Simulation summary

| Compound | Symmetry | Functional | Result |
|---|---|---|---|
| Co3Si | P63/mmc | DFT-r2SCAN | absorption of a small sphere in water (400 to 700 nm) 15 μm²/μm³; absorption of a small sphere in water (700 to 1350 nm) 3.7 μm²/μm³ |
| Ag3AlTe4 | I-42m | r2SCAN+rVV10 | mean interband ε2 from 800 to 2500 nm 14 |